Calculated properties

Within DFT-r2SCAN, Y2AsO (space group Pmmn) is found to have a visible light transmission (VLT) through a 10 nm film of 57 %, a width of the energy range where the principal components of Re ε differ in sign of 0.48 eV and a mean ε2 over 800–2500 nm (interband only, no Drude term) of 6.4.
Y3AsS2 (space group Immm) was studied in DFT-r2SCAN, where its visible light transmission (VLT) through a 10 nm film equals 86 %, its width of the energy range where the principal components of Re ε differ in sign equals 0.00 eV and its mean ε2 over 800–2500 nm (interband only, no Drude term) equals 2.3.
Within DFT-r2SCAN, Pt5HfSc4 (space group P4/mmm) is found to have a visible light transmission (VLT) through a 10 nm film of 57 %, a width of the energy range where the principal components of Re ε differ in sign of 0.00 eV and a mean ε2 over 800–2500 nm (interband only, no Drude term) of 9.6.
Within DFT-r2SCAN, IrMg2Ge2 (space group P4/mbm) is found to have a visible light transmission (VLT) through a 10 nm film of 29 %, a width of the energy range where the principal components of Re ε differ in sign of 0.00 eV and a mean ε2 over 800–2500 nm (interband only, no Drude term) of 8.7.
BiAg5S6 (space group C2/m) was studied in DFT-r2SCAN, where its visible light transmission (VLT) through a 10 nm film equals 57 %, its width of the energy range where the principal components of Re ε differ in sign equals 0.92 eV and its mean ε2 over 800–2500 nm (interband only, no Drude term) equals 24.
Ta2Sr3O7 (space group I4/mmm) was studied in DFT-r2SCAN, where its visible light transmission (VLT) through a 10 nm film equals 94 %, its width of the energy range where the principal components of Re ε differ in sign equals 0.60 eV and its mean ε2 over 800–2500 nm (interband only, no Drude term) equals 7.4.
hcp metallic lithium was studied in DFT-r2SCAN, where its visible light transmission (VLT) through a 10 nm film equals 68 %, its width of the energy range where the principal components of Re ε differ in sign equals 0.00 eV and its mean ε2 over 800–2500 nm (interband only, no Drude term) equals 2.7.
Within r2SCAN+rVV10, SnGaS3 (space group P2_1) is found to have a visible light transmission (VLT) through a 10 nm film of 62 %, a width of the energy range where the principal components of Re ε differ in sign of 0.47 eV and a mean ε2 over 800–2500 nm (interband only, no Drude term) of 4.4.
IrSr2 (space group Fm-3m) was studied in DFT-r2SCAN, where its visible light transmission (VLT) through a 10 nm film equals 50 % and its mean ε2 over 800–2500 nm (interband only, no Drude term) equals 6.5.
Sc4MgSe5 (space group I4/m) was studied in DFT-r2SCAN, where its visible light transmission (VLT) through a 10 nm film equals 85 %, its width of the energy range where the principal components of Re ε differ in sign equals 0.00 eV and its mean ε2 over 800–2500 nm (interband only, no Drude term) equals 16.
Within DFT-r2SCAN, HfSc3C2Se2 (space group P3m1) is found to have a visible light transmission (VLT) through a 10 nm film of 33 %, a width of the energy range where the principal components of Re ε differ in sign of 0.33 eV and a mean ε2 over 800–2500 nm (interband only, no Drude term) of 2.0.
Within r2SCAN+rVV10, GaCdRb2Sb2 (space group Ibam) is found to have a visible light transmission (VLT) through a 10 nm film of 32 %, a width of the energy range where the principal components of Re ε differ in sign of 0.44 eV and a mean ε2 over 800–2500 nm (interband only, no Drude term) of 5.4.